LiYPdSi [F4̄3m] | SevenNet-0 (machine-learned potential) | unit cell volume: 271.5 Å³ | number of formula units Z: 4 | volume per atom: 16.97 Å³
InSn [P-6m2] | PET-OMAD-S (machine-learned potential) | unit cell volume: 51.98 Å³ | number of formula units Z: 1 | volume per atom: 25.99 Å³